Computed values

Crystal, Symmetry, Theory, Volume of the conventional unit cell [Å³], Number of atoms in the cell, Volume per atom [Å³]
CdGePAs, I2_12_12_1, DFT-PBEsol, 375.6, 16, 23.48